Computed values

orthorhombic Ge₄Mn₄Zr₃ (Immm)
functional: DFT (r2SCAN)
largest spin magnetic moment in an atom-centered sphere: 3.29 μB
ΔE (lowest non-altermagnetic order minus lowest altermagnetic order): -62 meV per magnetic atom

La2RhGe (Amm2)
functional: DFT (r2SCAN)
plasma frequency ωp: 3.11 eV
vF,rms: 3.15 ×10⁵ m/s
ρλ: 17.3 ×10⁻¹⁶ Ω m²
minimum unscreened plasma frequency: 2.13 eV
max. plasma freq.: 3.52 eV
resistivity × MFP along the best axis: 13.5 ×10⁻¹⁶ Ω m²

CeRu2Si2 (I4/mmm)
functional: r2SCAN+rVV10
spin magnetic moment of Ce: 0.81 μB

amorphous Ge23Sb11Ag10Te56
functional: r2SCAN+rVV10
remark: a learned potential made the glass; its conductivities tend to be high
κ_min (Cahill-Pohl, 300 K): 0.28 W/(m·K)
high-temperature amorphous limit of thermal conductivity (Cahill–Pohl): 0.28 W/(m·K)
longitudinal acoustic (LA) sound velocity vLA: 2.45 km s⁻¹
transverse sound velocity: 1.28 km s⁻¹